First-principles data

Measurements on TiPbO3 (P4mm) find a surface ionisation energy of 6.9 eV (valence band maximum relative to vacuum). DFT-r2SCAN predicts that the (010) facet of monoclinic TiPbO3 [P2/c, monoclinic] (terminated by Pb over 2 O and Ti, from the bulk band edges) has a surface ionization energy of 5.27 eV.
r2SCAN+rVV10 predicts that monoclinic Ta4Bi5NaO18 [Cm, monoclinic] has a volume of 13.2 Å³ per atom.
PBEsol+DMFT at 600 K with U = 5 eV gives tetragonal Ru2Mg2O7 [I4122, tetragonal] (u: 5.0, double counting: following, bands: pbesol, kelvin: 600) a magnetic ions' share of the states at the poorer edge of the gap by DMFT, taken as 0 if there is no gap or a wide band sets it of 0.00 %.
DFT-r2SCAN predicts that tetragonal CaBa2O2F2 [I4/mmm, tetragonal] has a nearest neighbours (Ca–O) of 2.22 Å, a nearest neighbours (Ca–F) of 2.39 Å and a nearest neighbours (Ba–F) of 2.61 Å.
r2SCAN+rVV10 gives Al(111) on a hexagonal MoS2(0001) substrate a shortest distance across of 2.80 Å and an interface dipole of -0.67 eV.
r2SCAN+rVV10 gives the (01-12) surface of Na9RhSi6O18 [R3] (remark: may be polar) a surface energy of 1.05 J/m².
r2SCAN+rVV10 gives C17H11CoN3O4 [Pc] an effective density of valence states at 300 K of 1.2e+21 per cm³, a distance to the next valence band of its spin of 0.00 eV and a distance to the valence top of the other spin of 0.12 eV.
DFT-r2SCAN gives rhombohedral BaTa2O11P2 [R-3m, rhombohedral] an electrons per atom (filled shells, Ba 5p) of 6.0, a band centre from the valence band top (filled shells, Ba 5p) of -10.47 eV, an electrons per atom (filled shells, Ta 5d) of 2.3, a band centre from the valence band top (filled shells, Ta 5d) of -4.19 eV, an electrons per atom (filled shells, P 3p) of 1.0 and a band centre from the valence band top (filled shells, P 3p) of -5.09 eV.
DFT-r2SCAN predicts that rhombohedral ordered Cs0.5K0.5Br0.5I0.5 [R3m, rhombohedral] has a static dielectric constant of 5.2.
DFT-r2SCAN gives tetragonal ordered Hf3In0.75Al0.25 [P4/mmm, tetragonal] a mean Bader basin volume (Hf) of 19.9 Å³, a mean Bader basin volume (In) of 26.1 Å³ and a mean Bader basin volume (Al) of 21.6 Å³.
r2SCAN+rVV10 shifted to the HSE06 gap predicts that orthorhombic CuC2N3 [Cmcm, orthorhombic] has a refractive index at 589 nm (along a) of 1.75, a refractive index at 589 nm (along b) of 1.86 and a refractive index at 589 nm (along c) of 2.74.
HSE06+D3 gives cubic HfSi [F-43m, cubic] a computed band gap of 0.46 eV.
DFT (LDA) gives trigonal Al2Cd2Se5 [P-3m1, trigonal] a computed band gap of 0.26 eV.
r2SCAN+rVV10 gives trigonal CaTlNaCl6 [P-31c, trigonal] a mean Bader charge (Na) of 0.89 e, a mean Bader charge (Tl) of 1.41 e, a mean Bader charge (Ca) of 1.60 e and a mean Bader charge (Cl) of -0.65 e.
r2SCAN and HSE06 predicts that Y2BiIrO8 [Cmmm] has a static dielectric constant of 18.2.
DFT-HSE06 predicts that O on N's site next to a vacancy of N in beta-Si3N4 [P63/m] (remark: the host may rearrange around O_N–v_N(-4); O_N–v_N(-4) may not be converged; the host may rearrange around O_N(-3); some electrons of O_N(-3) may be the host's own) has a binding energy (positive if they attract) (Fermi level at the conduction band's bottom) of -0.08 eV.